Calculations on PdAuAg2Sn6 [P2] with r²SCAN yield a power reflection coefficient at 589 nm of 75.62 %, a refractive index n (λ = 589 nm) of 2.182, a k (589 nm) of 5.067, a refractive index n (λ = 193 nm) of 0.736 and a k (193 nm) of 1.887.
Calculations on ZnIn2SnSb4 [Pmm2] with SOGGA yield a power reflection coefficient at 589 nm of 42.03 %, a refractive index n (λ = 589 nm) of 3.968, a k (589 nm) of 1.642, a refractive index n (λ = 193 nm) of 0.711 and a k (193 nm) of 2.045.
Calculations on CrIrTe [Cmcm] (at 6 GPa) with r2SCAN+rVV10 yield a power reflection coefficient at 589 nm of 56.36 %, a refractive index n (λ = 589 nm) of 5.045, a k (589 nm) of 3.114, a refractive index n (λ = 193 nm) of 1.504 and a k (193 nm) of 1.995.
Calculations on BeHgCuS3 [Imm2] with GGA-PBEsol yield a power reflection coefficient at 589 nm of 19.93 %, a refractive index n (λ = 589 nm) of 2.546, a k (589 nm) of 0.383, a refractive index n (λ = 193 nm) of 2.763 and a k (193 nm) of 1.603.